Calculated properties

Task: estimate the DFT (r2SCAN) result for 15R-zinc sulphide (10-14) (R3m) (Zn-terminated, with S beneath and, on the other side, Zn-terminated, with Zn and S beneath).
Answer: average surface energy 0.72 J/m^2, offset of the empty surface band minimum below the bulk CBM 0.72 eV and azimuthally averaged mean surface stress (tensile > 0) 0.4 N/m

Task: estimate the r2SCAN+rVV10 result for a (110) slab of lanthanum chromium triantimonide (LaCrSb3) (Pbcm) (La-terminated, with Sb, 2 Sb, Sb and LaSb beneath and, on the other side, Sb-terminated, with Sb and La beneath).
Answer: average surface energy 0.85 J/m^2 and azimuthally averaged mean surface stress (tensile > 0) 1.0 N/m

Task: estimate the DFT (r2SCAN) result for CaGeZn (10-10) (P6_3/mmc) (terminated by 2 Ca, with ZnGe beneath and, on the other side, ZnGe-terminated, with ZnGe beneath).
Answer: average surface energy 1.27 J/m^2 and azimuthally averaged mean surface stress (tensile > 0) 1.1 N/m

Q: What does DFT (r2SCAN) give for the (101) surface of Sr3Ru2O7 (I4/mmm) (ending in Sr over O, Sr and O and, on the other side, ending in O over Sr and O)?
A: The average surface energy is 1.21 J/m^2 and the azimuthally averaged mean surface stress (tensile > 0) is 1.6 N/m.